Simulation summary

With PBEsol, we obtain for CoFeAs [F-43m] (remark: without LO-TO splitting) a highest-frequency Γ mode without LO–TO splitting of 303 cm⁻¹.
Calculations on La4Pd2Zn2BC [I4/mmm] (-2.4% uniaxial strain along [100]) with PET-MAD-S 1.6 (machine-learned potential) (remark: without LO-TO splitting) yield a highest-frequency Γ mode without LO–TO splitting of 755 cm⁻¹.
With PET-MAD-S 1.6 (machine-learned potential), we obtain for AlGaLiZn2 [I-4m2, No. 119] (remark: without LO-TO splitting) a highest-frequency Γ mode without LO–TO splitting of 277 cm⁻¹.
Calculations on Se3SnZn [R-3, No. 148] with PBEsol (remark: without LO-TO splitting) yield a highest-frequency Γ mode without LO–TO splitting of 242 cm⁻¹.